Computed values

PBEsol gives Bi3 Cd3 S2 Sc3 Se1 in #8 a cell volume (Z = 2) of 736.7 Å³.